r²SCAN+rVV10 gives TlScTe₂ [R-3m, rhombohedral] an isochoric heat capacity (50 K) of 56.0 J/(mol K), an isochoric heat capacity (100 K) of 82.0 J/(mol K), an isochoric heat capacity (200 K) of 94.4 J/(mol K), an isochoric heat capacity (298 K) of 97.2 J/(mol K), an isochoric heat capacity (600 K) of 99.2 J/(mol K) and an isochoric heat capacity (1000 K) of 99.6 J/(mol K).